Simulation summary

Calculations on LuHfRu6B [F-43m] with r²SCAN yield a cell volume V (Z = 4) of 521.6 Å³.
Calculations on Ag47InS24 [P2/m] with r2SCANh yield a cell volume V (Z = 1) of 1490 Å³ and a volume per atom of 20.70 Å³.
With PBEsol+D3(BJ), we obtain for CuAu-ordered GaInP2 [P-4m2] a cell volume V of 89.13 Å³ and a number of atoms in the cell of 4.
With PBEsol+D3(BJ)-ATM, we obtain for In2GaAlSe6 [P-6m2] a cell volume V of 236.3 Å³ and a number of formula units Z of 1.
Calculations on NbZn15 [P-6m2] with r²SCAN yield a cell volume V of 232.5 Å³ and a number of formula units Z of 1.
Calculations on CoPtCu [P3m1] with MACE-MPA-0 (machine-learned potential) yield a cell volume V (3 atoms) of 39.74 Å³.
With GGA-PBEsol, we obtain for MgZn6O7 [Imm2] a cell volume V of 329.8 Å³ and a number of formula units Z of 2.
With r²SCAN, we obtain for CuAu2Zn3 [P-3m1] a cell volume V of 88.26 Å³ and a number of formula units Z of 1.
Calculations on Cu2AgSn2 [P-3m1] with GGA-PBEsol yield a cell volume V of 91.81 Å³ and a number of atoms in the cell of 5.
Calculations on Zn5Se2Te3 [R3m] with PET-MAD-S 1.6 (machine-learned potential) yield a cell volume V (hexagonal axes) of 785.1 Å³, a number of formula units Z of 3 and a volume per atom of 26.17 Å³.
With GGA-PBEsol, we obtain for Ga3AlAs4 [R3m] a cell volume V (hexagonal axes) of 545.0 Å³, a number of formula units Z of 3 and a volume per atom of 22.71 Å³.
Calculations on ScInTeSe [R3m] with r²SCAN yield a cell volume V (hexagonal axes) of 338.6 Å³ and a number of atoms in the cell of 12.